{"formula": "NbSe2 (niobium diselenide)", "case": "2D slab", "xc": "DFT (LDA)", "lowest zone-center optical phonon frequency (negative if imaginary) [cm-1]": 130.6}
{"formula": "Ru2CuNi intermetallic", "sg": "P3m1, no. 156", "xc": "DFT (r2SCAN)", "lowest zone-center optical phonon frequency (negative if imaginary) [cm-1]": 101.3}
{"formula": "ordered Sc0.5Ga0.5N", "sg": "R-3m, no. 166", "xc": "DFT-PBEsol", "lowest zone-center optical phonon frequency (negative if imaginary) [cm-1]": 136.9}
{"formula": "InBP2", "sg": "P3m1, no. 156", "xc": "DFT-PBE", "lowest zone-center optical phonon frequency (negative if imaginary) [cm-1]": 81.17}
{"formula": "BPSe4", "sg": "I-4, no. 82", "xc": "DFT (LDA)", "lowest zone-center optical phonon frequency (negative if imaginary) [cm-1]": 72.48}
{"formula": "zinc-blende ZnS", "case": "under biaxial strain of +2.4% in the (001) plane, other dimensions fixed", "xc": "Stillinger-Weber (force field)", "lowest zone-center optical phonon frequency (negative if imaginary) [cm-1]": 451.8}
{"formula": "cesium silver indium chloride double perovskite", "xc": "DFT-PBE", "lowest zone-center optical phonon frequency (negative if imaginary) [cm-1]": 32.66}
{"formula": "cadmium lead sulfide (Cd2PbS3)", "sg": "I-4m2, no. 119", "xc": "DFT-PBEsol", "lowest zone-center optical phonon frequency (negative if imaginary) [cm-1]": 19.69}
{"formula": "PtPdSe2S2", "sg": "Pc, no. 7", "xc": "rev-vdW-DF2", "lowest zone-center optical phonon frequency (negative if imaginary) [cm-1]": 12.64}
{"formula": "NiCuAl intermetallic", "sg": "P3m1, no. 156", "xc": "EAM (force field)", "remark": "doubtful: it relaxed to a cell whose proportions differ from the given one's by over 8%", "lowest zone-center optical phonon frequency (negative if imaginary) [cm-1]": 83.74}
{"formula": "Mo3Ag intermetallic", "sg": "P4/mmm, no. 123", "xc": "DFT-PBE", "lowest zone-center optical phonon frequency (negative if imaginary) [cm-1]": 59.44}
{"formula": "titanium nickel silicide (TiNiSi)", "sg": "F-43m, no. 216", "xc": "PET-OMat-S (machine-learned potential)", "lowest zone-center optical phonon frequency (negative if imaginary) [cm-1]": 292.7}
{"formula": "InB2N2P", "sg": "I-4m2, no. 119", "xc": "DFT-PBEsol", "lowest zone-center optical phonon frequency (negative if imaginary) [cm-1]": 159.1}
{"formula": "α-Ti", "sg": "P63/mmc", "xc": "GFN1-xTB (tight binding)", "lowest zone-center optical phonon frequency (negative if imaginary) [cm-1]": 151.9}
{"formula": "CrB-type tantalum monoboride", "xc": "DFT-PBEsol", "lowest zone-center optical phonon frequency (negative if imaginary) [cm-1]": 169.1, "electron-phonon coupling strength λ": 0.238, "conduction-electron mean free path at 300 K [nm]": 18.04}
{"formula": "hexagonal NiSe", "sg": "P63/mmc", "xc": "DFT-PBE", "lowest zone-center optical phonon frequency (negative if imaginary) [cm-1]": 110.3}
{"formula": "yttrium indium nitride (Y2InN3)", "sg": "P-3m1, no. 164", "xc": "DFT-PBEsol", "lowest zone-center optical phonon frequency (negative if imaginary) [cm-1]": 94.95, "mean electronic dielectric constant ε∞": 9.130, "direction-averaged n(0)": 3.022}
{"formula": "breithauptite (nickel antimonide)", "sg": "P6_3/mmc, no. 194", "case": "uniaxial [0001] strain of +1.5%", "xc": "SevenNet-l3i5 (machine-learned potential)", "lowest zone-center optical phonon frequency (negative if imaginary) [cm-1]": 109.5}
{"formula": "yttrium scandium aluminum nitride (YScAl2N4)", "sg": "P4mm, no. 99", "xc": "PET-OMat-S (machine-learned potential)", "lowest zone-center optical phonon frequency (negative if imaginary) [cm-1]": -237.4}
{"formula": "hafnium niobium nitride (HfNbN2)", "sg": "P-6m2, no. 187", "xc": "DFT (r2SCAN)", "lowest zone-center optical phonon frequency (negative if imaginary) [cm-1]": 129.6, "phonon-induced electrical resistivity parallel to the basal plane at 300 K [μΩ-cm]": 40.76, "phonon contribution to the c-axis resistivity at 300 K [μΩ-cm]": 119.8, "electron-phonon coupling strength λ": 0.630}
{"formula": "BeCuS2", "sg": "P-4m2", "xc": "PET-OMat-S (machine-learned potential)", "lowest zone-center optical phonon frequency (negative if imaginary) [cm-1]": 134.0}
{"formula": "TiWTaAl intermetallic", "sg": "F-43m, no. 216", "case": "in the unit cell of TiWMoAl", "xc": "PET-OMAD-S (machine-learned potential)", "lowest zone-center optical phonon frequency (negative if imaginary) [cm-1]": 144.2}
{"formula": "Ti2MoCN2", "sg": "I4/mmm, no. 139", "xc": "DFT (r2SCAN)", "lowest zone-center optical phonon frequency (negative if imaginary) [cm-1]": 156.2}
{"formula": "magnesium metasilicate ilmenite", "xc": "r2SCAN+rVV10", "lowest zone-center optical phonon frequency (negative if imaginary) [cm-1]": 293.5}